Calculated properties

monoclinic WTa7 in C2/m; GGA-PBEsol; unit cell volume (Z = 2) 278.2 Å³; volume per atom 17.39 Å³
cubic AuMn in Pm-3m; GGA-PBE (remark: not the ground state); unit cell volume (2 atoms) 33.43 Å³; volume per atom 16.71 Å³
orthorhombic ZnZr3O in Imma; r²SCAN; unit cell volume (Z = 4) 342.8 Å³; volume per atom 17.14 Å³
orthorhombic CdKCl3 in Pnma; r²SCAN; unit cell volume (20 atoms) 517.6 Å³
R8 Sn; GGA-PBEsol; unit cell volume (hexagonal axes, 24 atoms) 725.1 Å³
orthorhombic Sn4Fe2RuIrSr2 in C222; PET-OMat-S (machine-learned potential); unit cell volume (Z = 2) 454.6 Å³
orthorhombic ZrCaTe3 in Pnma; PET-MAD-S 1.6 (machine-learned potential); unit cell volume 625.0 Å³; number of atoms in the cell 20; volume per atom 31.25 Å³
tetragonal Ru2MoSi in P4/mmm; GGA-PBEsol; unit cell volume (Z = 1) 53.10 Å³
rhombohedral SnSi3 in R3m; GFN1-xTB (tight binding); unit cell volume (hexagonal axes) 289.5 Å³; number of formula units Z 3
monoclinic Zn3Cr4Ti2C3 in C2/c; r²SCAN; unit cell volume (48 atoms) 574.1 Å³
KIO3 in P1; r²SCAN; unit cell volume 351.7 Å³; number of atoms in the cell 20
Li4Ta4O9 in P-31m; r²SCAN; unit cell volume (Z = 4) 679.3 Å³